DFT results

[DFT (LDA)] orthorhombic Pb3S2Te [Cmcm, no. 63]: cell volume V (Z = 4) = 662.8 Å³
[DFT (r2SCAN)] tetragonal Mg4ZnS5 [I4/m, no. 87]: cell volume V = 347.0 Å³, number of atoms in the cell = 20
[DFT (r2SCAN)] orthorhombic Zr4AlN2 [Cmcm, no. 63]: cell volume V (Z = 4) = 443.5 Å³, volume per atom = 15.84 Å³
[DFT (PBE)] orthorhombic Pb2TiSnO6 [Pmm2, no. 25]: cell volume V = 138.1 Å³, number of formula units Z = 1
[MS1] orthorhombic Mo2PdSi3 [Amm2, no. 38]: cell volume V (Z = 2) = 167.5 Å³
[r2SCAN+rVV10] monoclinic Sr2AuIn3 [Cm, no. 8]: cell volume V = 331.2 Å³, number of formula units Z = 2
[DFT (r2SCAN)] monoclinic Y2CuAgSe4 [Pm, no. 6]: cell volume V (Z = 1) = 197.3 Å³
[DFT (r2SCAN)] monoclinic Hg3BiI3 [Pm, no. 6]: cell volume V = 286.2 Å³, number of formula units Z = 1, volume per atom = 40.89 Å³